First-principles data

NpFeRh2 in P4/mmm, no. 123 / r2SCAN / nearest-neighbour bond length d(Fe–Rh) 2.79 Å / nearest-neighbour bond length d(Np–Rh) 2.79 Å
Na4Pt3RhO8 in C2/m, no. 12 / r2SCAN / E_above_hull 78 meV per atom / cohesion energy 4.23 eV/atom / crystal density 7.77 g/cc / formation energy with SOC -1.137 eV/atom / binding energy per atom relative to free atoms (SOC included) 4.12 eV/atom
SrTiF6 in Fm-3m, no. 225 / PBEsol / theoretical direct band gap 4.984 eV
β-K2SO4-type Ba2SiO4, F dopant on an O site (F_{O}), 4c site (0.19, 0.25, 0.43), most favorable growth conditions for this defect / r²SCAN with HSE06 band edges / charge-state +1 formation energy (EF at the VB maximum) -2.81 eV / charge-state 0 formation energy (EF at the VB maximum) 2.26 eV / charge-state -1 formation energy (EF at the VB maximum) 6.91 eV
Ti12AuIn3 in P4/mmm, no. 123 / r2SCAN / saturation magnetic polarisation Js 0.69 T / spin polarisation P(EF) 50 %
Ca2Fe2O5 in Pnma, no. 62 / optB86b-vdW / theoretical band gap 0.2 eV
SrPdIO6 in C2, no. 5 / r²SCAN shifted to the HSE06 gap / theoretical blueshift of the absorption onset from the bandgap 0.08 eV / photon energy at which the direct absorption coefficient reaches 10 μm⁻¹ 2.53 eV / α_direct at λ = 589 nm 0.00 per μm / ideal PCE at 0.5 μm absorber thickness (direct transitions only) 9.7 %
SnNb2O7 in Pnna, no. 52 / r²SCAN+rVV10 / volume per atom 12 Å³/atom
DyPdIn(10-10) surface in P-62m, no. 189, top layer a half layer of DyPdIn, then In / r2SCAN / work function φ 3.9 eV
β-Hg(IO3)2 / r²SCAN+rVV10 and r²SCAN / single-crystal elastic constant C46 1.0 GPa
C14H20BN in P2_1/m, no. 11 / r²SCAN with spin–orbit coupling / spin splitting of the valence band 0.00 meV / valence-band spin-splitting coefficient α 0.00 eV Å / SOC-induced conduction-band spin splitting 0.00 meV / spin-splitting strength α in the conduction band 0.00 eV Å
TiVCSi in Pmm2, no. 25, neutral interstitial C (C_{i}), 32-atom supercell / PBEsol (remark: doubtful: the average over energy may be far from the value at the Fermi level itself, and can even change the other way) / D(E) averaged from about 0.4 eV below to about 0.4 eV above EF 0.585 states/eV per atom
Na2ThGeSe4 in P2/m, no. 10 / r²SCAN+rVV10 / E_above_hull 56 meV per atom / cohesion energy 4.27 eV/atom / crystal density 5.38 g/cc / formation energy with SOC -1.330 eV/atom
VMo2CrO6 in R3 / PBEsol+DMFT / max. long-lived d moment (PM state) 0.446 μB / instantaneous d-shell moment (maximum over sites) 1.866 μB / mass enhancement m*/m 1.483
Ca3PdZn8(100) surface in C2/m, no. 12, 4.4 Å thick film / EV93 / D(E) averaged from about 0.2 eV below to about 0.2 eV above EF 0.561 states/eV per atom
Y5SnTe4 in I4/m, no. 87, neutral interstitial Sn (Sn_{i}), 30-atom supercell / HSE06 / D(E) averaged from about 0.4 eV below to about 0.4 eV above EF 0.333 states/eV per atom